r2SCAN+U gives MoTeO₆ (P321) a conventional cell volume (Z = 3) of 335.8 Å³.

r2SCAN predicts that TiCr₂NbO₈ (C222) has a conventional cell volume of 274.7 Å³, a number of formula units Z of 2 and a volume per atom of 11.45 Å³.

HSE06 gives MgTi₂Au₃ (P4/mmm) a conventional cell volume of 103.2 Å³ and a number of atoms in the cell of 6.

r2SCAN predicts that Cd6Se4TeS (C222) has a conventional cell volume (24 atoms) of 702.5 Å³.